First-principles data

Compound	Symmetry	Method	Remark	Energy of mixing from Sr4Te3 and Sr4Se3 in the R-3m structure [meV/atom]
Sr8Te3Se3	C2/m	SOGGA11	doubtful: it includes the strain energy of another functional's geometry	19.99